First-principles data

Compound  Symmetry  Functional  Result
tetragonal Pt₄Ti₂HfP₄  #121  PBE0-1/3+SOC  cell volume V 390.7 Å³; number of formula units Z 2
tetragonal Mo₂YSi₂C  #123  SCAN+rVV10  cell volume V 92.44 Å³; number of atoms in the cell 6
ScAlO3  R-3c  PBEsol  cell volume V (hexagonal axes) 282.1 Å³; number of formula units Z 6
monoclinic Cr₃O₈  #14  r2SCAN  cell volume V 306.7 Å³; number of atoms in the cell 22; volume per atom 13.94 Å³